Simulation summary

DFT (r2SCAN) run on Zr₅CTe₃ [Pnma] finished: net moment = 0.00 μB/formula unit
DFT (LDA) run on Ir₃PtNi₂ [P3m1] (remark: another spin order may be lower) finished: net moment = 1.27 μB/formula unit
DFT-PBE run on Nb₆RhSn [F4₁32] finished: net moment = 0.00 μB/formula unit
DFT (r2SCAN) run on Ba₂LuSbO₆ [Fm3̄m] finished: net moment = 0.00 μB/formula unit
DFT (r2SCAN) run on CoNi₃ [I4/mmm] finished: net moment = 3.99 μB/formula unit
r2SCAN+rVV10 run on PdSnI₆ [P3̄1c] finished: net moment = 0.00 μB/formula unit
r2SCAN+rVV10 run on Nb3I7 [Cmce] finished: net moment = 0.00 μB/formula unit
HISS run on Cu₃FeSe₄ [P4̄3m] finished: net moment = 3.00 μB/formula unit
DFT (r2SCAN) run on SrZnAsF [P4/nmm] finished: net moment = 0.00 μB/formula unit
PBE+U run on K₂LaV₂O₇ [P2₁/m] (remark: another spin order may be lower) finished: net moment = 1.00 μB/formula unit
DFT (r2SCAN) run on Mg₂Al₃Ge₄ [P3̄m1] finished: net moment = 0.00 μB/formula unit
DFT-PBE run on CuAl2-type Ta2Ni [I4/mcm] finished: net moment = 0.00 μB/formula unit